Simulation summary

1. Au5 Ca6 Ge1 [Cmmm, no. 65]: DFT (r2SCAN) spectral width of the hyperbolic regime 0.00 eV, mean interband ε″ (800–2500 nm) 41
2. Li8 O6 Tc1 [R-3, no. 148]: DFT (r2SCAN) electric field gradient V_zz at Tc -1.09 ×10²¹ V/m², Tc-site field-gradient asymmetry parameter 0.04, magnitude of the Tc quadrupole coupling constant 3.40 MHz, highest NQR transition frequency for Tc 0.567 MHz, electric field gradient V_zz at O 4.74 ×10²¹ V/m², O-site field-gradient asymmetry parameter 0.21
3. I1 Mg1 N1 Zn1 [Pnma, no. 62]: r²SCAN shifted to the HSE06 gap direct absorption onset at α = 1 μm⁻¹ 3.89 eV, computed E_onset − E_g 0.27 eV, direct absorption onset at α = 10 μm⁻¹ 4.68 eV, 589 nm absorption coefficient due to k-conserving transitions 0.00 per μm, limiting efficiency of a 0.5-micrometre-thick solar cell based on the direct absorption spectrum 0.2 %
4. InAlTe3 [Cc], Sn on In's site, in the growth that favours it most: r²SCAN+rVV10 with HSE06 band edges formation energy at the VBM for charge state +1 0.07 eV, formation energy at the VBM for charge state 0 0.89 eV, formation energy at the VBM for charge state -1 1.91 eV
5. bct Si [I4/mmm, no. 139], at 2 GPa: DFT-PBEsol frequency of the lowest Γ-point optical mode (negative values denote imaginary frequencies) 126.5 cm⁻¹
6. Ni3Rh2 [R-3m]: DFT (r2SCAN) reflectance at 450 nm 74 %, reflectance at 550 nm 73 %, reflectance at 633 nm 73 %, reflectance at 650 nm 73 %
7. Bi1 Ca1 O3 [R3, no. 146], at 5 GPa: DFT (r2SCAN) (remark: without LO-TO splitting) ω_max(Γ) 625 cm⁻¹
8. Al1 Au1 Zr1 [Pnma, no. 62]: DFT (r2SCAN) saturation magnetic polarisation J_s 0.11 T, DOS spin polarization at E_F 20 %
9. Ba1 Mg2 Pt1 Si1 [I4mm, no. 107]: DFT (r2SCAN) volume per atom 23 Å³/atom
10. Be1 Hg3 S1 Te3 [Amm2, no. 38]: DFT (r2SCAN) isotropic shear modulus μ (Hill approximation) 17.64 GPa, VRH Young's modulus 47.11 GPa, Poisson's ratio (Voigt–Reuss–Hill average) 0.336, polycrystalline P-wave velocity 3.147 km/s, aggregate shear-wave velocity V_S 1.566 km/s, Debye temperature (elastic) 169.1 K
11. Na3 Pt1 Pu3 S8 [R-3m, no. 166]: DFT (r2SCAN) energy above hull (E_hull) 64 meV/atom, cohesive energy E_c 4.39 eV per atom, mass per unit volume 5.75 g cm⁻³, SOC-corrected formation energy -1.565 eV per atom
12. Eu4 Mg1 O12 Ti3 [P-1, no. 2]: DFT (r2SCAN) plasma frequency ω_p 0.41 eV, Fermi-surface rms average of v_F 0.23 ×10⁵ m/s, λ × ρ_0 72.0 ×10⁻¹⁶ Ω m², minimum plasma frequency 0.25 eV, maximum Drude plasma frequency 0.54 eV, ρ_0λ along the best axis 42.7 ×10⁻¹⁶ Ω m²
13. 2H-SrNiO₃, holes: r²SCAN+U + SOC absolute Seebeck coefficient S(T = 900 K) at doping level N = 1e+18 cm⁻³ 768 μV/K, absolute Seebeck coefficient S(T = 900 K) at doping level N = 1e+19 cm⁻³ 570 μV/K, absolute Seebeck coefficient S(T = 900 K) at doping level N = 1e+20 cm⁻³ 375 μV/K, absolute Seebeck coefficient S(T = 900 K) at doping level N = 1e+21 cm⁻³ 206 μV/K
14. Au1 Ni2 Si4 [R-3m, no. 166]: DFT (r2SCAN) heat of formation -0.3 eV per atom
15. Ag1 As2 Ba2 Ni1 [P-6m2, no. 187]: DFT-PBEsol polycrystalline P-wave velocity 3.917 km/s, aggregate shear-wave velocity V_S 2.142 km/s, Debye temperature (elastic) 242.9 K
16. β-Ga2O3 [C2/m], Ca on Ga's site next to a vacancy of Ga: hybrid DFT (HSE06) (remark: Ca_Ga–v_Ga(-4) may not be converged; Ca_Ga–v_Ga can rearrange into a lower defect; shallow levels aren't counted) lowest stable charge state -4 e